Simulation summary

Compound, Symmetry, Case, Method, Remark, Result, experiment
ZrSn3S7Se, No. 156, under +2.25% shear between [11-20] and [1-100], PET-MAD-S 1.6+D3(BJ) (machine-learned potential), -, lowest optical phonon at the zone centre (negative if imaginary) 19.27 cm⁻¹, -
FeNi3, No. 62, -, DFT-r2SCAN, -, magnetisation 1.36 T; spin polarisation at Fermi level -62 %, FeNi3 (fcc): saturation magnetisation = 1.265 T (300 K)
SrLaAuIn, No. 216, -, DFT-r2SCAN, -, formation energy -0.6 eV/atom, -
In2Se2S, No. 109, "point defect S_i, growth conditions most conducive to defect formation", r²SCAN+rVV10 with HSE06 band edges, -, formation energy with Fermi level at valence band top (charge +2) 0.34 eV; formation energy with Fermi level at valence band top (charge +1) 0.72 eV; formation energy with Fermi level at valence band top (charge 0) 0.51 eV; formation energy with Fermi level at valence band top (charge -1) 2.62 eV; formation energy with Fermi level at valence band top (charge -2) 4.13 eV, -
Li2B4O7, No. 110, valence-band holes, r²SCAN + SOC, "The holes are so heavy that they may hop rather than move in bands, which the calculation assumes", Seebeck coefficient at 600 K (doping 1e+18 per cm³) 797 μV/K; Seebeck coefficient at 600 K (doping 1e+19 per cm³) 599 μV/K; Seebeck coefficient at 600 K (doping 1e+20 per cm³) 400 μV/K; Seebeck coefficient at 600 K (doping 1e+21 per cm³) 197 μV/K, -
CaYBiSe4, No. 10, -, r²SCAN+rVV10, with spin-orbit coupling, energy above competing phases 33 meV/atom, -
NbMnB3, No. 63, -, r²SCAN + SOC, -, magnetic anisotropy constant 0.51 MJ/m³; magnetic anisotropy energy 0.14 meV per magnetic atom, -
Hf2ZrSnS8, C2/m, "sheet, 2 layers", PET-MAD-S 1.6+D3(BJ) (machine-learned potential), -, cleavage energy 0.3 J/m2, -
PaP2O6F2, No. 164, -, r²SCAN+rVV10, -, electron mass (in the ab plane) 4.1 m_e, -
In2Te2Se, No. 109, -, r²SCAN+rVV10, -, "electrons per atom (filled shells, In 5s) 1.1; band centre from the valence band top (filled shells, In 5s) -5.81 eV; electrons per atom (filled shells, In 5p) 1.7; electrons per atom (filled shells, Te 5s) 1.7; band centre from the valence band top (filled shells, Te 5s) -10.68 eV; electrons per atom (filled shells, Te 5p) 4.3", -
LiGa4I5, No. 79, -, r²SCAN+rVV10, -, nearest neighbours (Li–I) 2.97 Å; nearest neighbours (Ga–I) 3.15 Å, -
GdAlO3 perovskite, Pnma, -, DFT-r2SCAN, -, gap slope with pressure 8.0 meV/GPa; computed gap slope with log volume -1.61 eV; computed least direct gap slope with log volume -1.69 eV; log moment slope with log volume 0.02; hydrostatic bulk modulus 202 GPa, "bulk modulus = 203 GPa (perovskite, isotropic aggregate)"
HfPd6Zn, No. 123, ε_biax = +0.75% in the (001) plane, HISS, -, "density of states within about 0.2 eV of the Fermi level 0.369 states/eV per atom; energy relative to the unstrained cell 0.777 meV/atom; mean in-plane stress, positive in tension 1.249 GPa", -
argutite (GeO2), -, Al_Ge-Al_Ge associate, DFT-HSE06, -, binding energy (positive if they attract) (Fermi level at the valence band's top) 0.26 eV; binding energy (positive if they attract) (Fermi level at mid-gap) -0.37 eV; binding energy (positive if they attract) (Fermi level at the conduction band's bottom) -0.37 eV; binding energy (positive if they attract) (between neutral defects) 0.26 eV, -
Rb6InP3S14, C2/c, In vacancy, r²SCAN+rVV10 with HSE06 band edges, -, transition level above valence band (0/-1) 1.40 eV; transition level below conduction band (0/-1) 1.66 eV, -
SrV2O4, No. 59, -, DFT-r2SCAN, -, largest atomic moment 1.41 μB; magnetisation 0.00 T; lead of parallel spins over the best other order -57 meV per magnetic atom, -